crystal	symmetry	method	permittivity at 633 nm (ε1)	permittivity at 633 nm (ε2)
IrCu8	I4/mmm	r2SCAN	-11	20
LaNiCu2Al4	R-3m	r2SCAN	0.93	19
TmBi	Fm-3m	r²SCAN+rVV10	10	14
NbCo3B2	P6/mmm	r2SCAN	-3.2	23
CaPt3P	P4/nmm	r2SCAN	-0.42	25
La4CNCl2	P2/m	r2SCAN	-0.67	4.5
Ba2Ga2Ge2As	C2/m	r2SCAN	5.5	14
Sr2MgAg2	P4/mbm	r2SCAN	-12	7.2
Sc6Si2BiSe3	C2/m	r2SCAN	4.3	14
BaAu11Ga	C2/m	r2SCAN	-12	13
Y3Rh2IrZn3	P-62m	r2SCAN	-1.6	20
Sc2TiPd9	P4/mmm	r2SCAN	6.5	34
LaMgRhIn3	Pmma	r2SCAN	-1.9	31
YZnIn	Imm2	r2SCAN	0.36	17
Sc2HfRu2	Cmmm	r2SCAN	0.85	24
AgZn2GaSe4	Pm	r2SCAN	7.9	0.83